Computed values

Q: What does HSE06 give for V_In–H_i in bixbyite indium oxide (remark: shallow levels aren't counted)?
A: The most negative thermodynamically stable charge state is -2 e.

Task: estimate the HSE06 result for N_O–Si_Ga in beta-gallium oxide (remark: shallow levels aren't counted).
Answer: most negative thermodynamically stable charge state 0 e